Simulation summary

Crystal	Space group	System	Theory	Remark	Result
Mg2ZnSe2S	Cmc21	Al on Zn's site	HSE06	further charges may be stable	transition level above valence band (+1/0) 3.48 eV; transition level below conduction band (+1/0) 0.05 eV
corundum (Al$_2$O$_3$)	-	Ca$_\text{Al}$-Mg$_\text{Al}$ pair	r²SCAN	the host may rearrange around Ca_Al–Mg_Al(+2); the host may rearrange around Ca_Al–Mg_Al(+1)	transition level above valence band (+2/+1) -0.38 eV
Au2 Ca1 O4	I4$_1$/a, #88	N$_\text{O}$ center	HSE06	-	transition level above valence band (0/-1) 2.58 eV; transition level below conduction band (0/-1) 0.77 eV
Tb2SiCl2	P-3m1	B on Si's site	r2SCAN+rVV10 with HSE06 band edges	4f levels left out	transition level above valence band (0/-1) 0.03 eV; transition level below conduction band (0/-1) 0.16 eV
InSbO4	P21/c	In on Sb's site	r2SCAN with HSE06 band edges	further charges may be stable	transition level above valence band (-1/-2) 1.65 eV; transition level below conduction band (-1/-2) 1.09 eV
rhombohedral Bi$_2$Se$_3$	R$\bar{3}$m, #166	Bi$_\text{i}$ center	r2SCAN+rVV10 with HSE06 band edges	further charges may be stable	transition level above valence band (+3/+2) 0.81 eV; transition level below conduction band (+3/+2) 0.01 eV; transition level above valence band (+2/+1) 0.82 eV; transition level below conduction band (+2/+1) 0.00 eV; transition level above valence band (+1/0) 0.82 eV; transition level below conduction band (+1/0) 0.00 eV
As1 In2 P1	I$\bar{4}$2d, #122	Sn$_\text{In}$ center	r2SCAN+rVV10 with HSE06 band edges	-	transition level above valence band (+1/0) 0.90 eV; transition level below conduction band (+1/0) 0.01 eV
4H-SiC	P6$_3$mc, #186	Cl$_\text{C}$-V$_\text{C}$ pair	HSE06	Cl_C–v_C(+1) has rearranged away from the named sites	transition level above valence band (+2/+1) 1.34 eV; transition level below conduction band (+2/+1) 1.80 eV
rutile TiO$_2$	-	Ni$_\text{Ti}$ center	r2SCAN with HSE06 band edges	further charges may be stable	transition level above valence band (0/-1) 0.98 eV; transition level below conduction band (0/-1) 2.41 eV; transition level above valence band (-1/-2) 1.20 eV; transition level below conduction band (-1/-2) 2.19 eV
As3 Be2 Ge2 P1	C2, #5	Al$_\text{Be}$ center	HSE06	-	transition level above valence band (+1/0) 1.29 eV; transition level below conduction band (+1/0) 0.04 eV
amorphous ZrO2	-	interstitial Al, mean over sites	HSE06	this method failed its lab check; a learned potential made the glass; the carrier often lies away from the defect	transition level above valence band (+3/+2) 4.32 eV; transition level below conduction band (+3/+2) 0.89 eV
Cd1 Te2 Zn1	P3m1, #156	Li$_\text{Zn}$ center	r2SCAN+rVV10 with HSE06 band edges	-	transition level above valence band (0/-1) 0.08 eV; transition level below conduction band (0/-1) 1.61 eV
Ag2 Be1 S4 Sn1	I$\bar{4}$, #82	F$_\text{S}$ center	r2SCAN with HSE06 band edges	-	transition level above valence band (+1/0) 0.98 eV; transition level below conduction band (+1/0) 1.10 eV; transition level above valence band (0/-1) 1.04 eV; transition level below conduction band (0/-1) 1.04 eV
AgZn3GaS5	P1	Pm on Ag's site, site 1a at 0 0 0	HSE06	further charges may be stable; 4f levels left out	transition level above valence band (+2/0) 2.37 eV; transition level below conduction band (+2/0) 0.49 eV
Ge1 Li2 O3	Cmc2$_1$, #36	Ge$_\text{i}$ center	r2SCAN with HSE06 band edges	further charges may be stable	transition level above valence band (+2/0) 3.75 eV; transition level below conduction band (+2/0) 1.92 eV
Ba2TiO4	P21/c	Ti vacancy	HSE06	-	transition level above valence band (+1/0) 2.06 eV; transition level below conduction band (+1/0) 3.71 eV; transition level above valence band (0/-2) 2.49 eV; transition level below conduction band (0/-2) 3.27 eV; transition level above valence band (-2/-4) 3.08 eV; transition level below conduction band (-2/-4) 2.69 eV